Crystal & Symmetry & Functional & Plasma energy [eV] & Square root of the mean-square Fermi velocity [×10⁵ m/s] & Bulk resistivity × electron mean free path [×10⁻¹⁶ Ω m²] & ω$_p$,min [eV] & Highest plasma frequency ω$_p$ in any direction [eV] & ρλ product along the best axis [×10⁻¹⁶ Ω m²] \\
\hline
Mo$_5$Hf & No. 65 & r2SCAN & 6.90 & 7.40 & 8.12 & 6.72 & 7.16 & 7.92 \\
HfPd6Al5 & Immm & r2SCAN & 4.79 & 6.01 & 13.6 & 3.74 & 5.37 & 11.2 \\
SrRhAl5 & P4/mmm & r2SCAN & 4.78 & 7.62 & 17.0 & 3.74 & 5.23 & 14.1 \\
Zn$_2$NiLa$_5$ & No. 55 & r2SCAN & 1.95 & 2.35 & 31.7 & 1.48 & 2.64 & 18.0 \\
In$_2$ZrMg & No. 139 & r2SCAN & 4.01 & 5.35 & 17.1 & 2.66 & 4.53 & 13.6 \\
HfMnTe$_4$ & No. 10 & r2SCAN+rVV10 & 2.91 & 4.54 & 29.2 & 2.28 & 3.32 & 22.2 \\
Ba3Pd7Ge4 & C2/m & r2SCAN & 2.36 & 2.95 & 29.5 & 1.44 & 3.00 & 20.2 \\
BaTe$_6$ & No. 11 & r2SCAN+rVV10 & 3.42 & 7.79 & 37.1 & 0.56 & 4.30 & 23.7 \\
Ru$_5$WSc$_2$B$_2$ & No. 127 & r2SCAN & 3.58 & 3.28 & 13.9 & 2.70 & 4.90 & 7.82 \\
Ti$_2$S$_3$ & No. 12 & r2SCAN & 2.62 & 3.08 & 23.6 & 2.34 & 2.84 & 20.4 \\
Cu2FeGa & P4/mmm & r2SCAN & 4.04 & 3.89 & 14.2 & 2.13 & 4.72 & 11.3 \\
HfCaSe$_3$ & No. 194 & r2SCAN+rVV10 & 0.63 & 2.92 & 381 & 0.61 & 0.64 & 359 \\
Ca4Au3Ge & I4/mmm & r2SCAN & 4.08 & 5.80 & 18.9 & 2.52 & 4.67 & 14.7 \\
Pt2GaSe3 & P-3m1 & r2SCAN+rVV10 & 2.43 & 4.49 & 42.0 & 2.15 & 2.56 & 39.8 \\
Cr$_3$MoV$_2$ & No. 65 & r2SCAN & 5.53 & 4.60 & 8.39 & 4.96 & 6.15 & 6.86 \\
PdCu3Au3 & R-3 & r2SCAN & 6.83 & 9.32 & 10.2 & 6.77 & 6.94 & 9.85 \\